Calculated properties

C₆H₁₁NO₃ (No. 4) by r2SCAN+rVV10 -> unit cell volume 322.1 Å³, number of formula units Z 2, volume per atom 7.670 Å³
PdMn₃B₂ (No. 42) by MACE-MPA-0 (machine-learned potential) -> unit cell volume 235.0 Å³, number of atoms in the cell 24
LiY₂SbO₆ (No. 14) by DFT (r2SCAN) -> unit cell volume (Z = 2) 236.2 Å³, volume per atom 11.81 Å³
CoAl2Si2 (C2/m) by DFT (r2SCAN) -> unit cell volume 278.8 Å³, number of formula units Z 4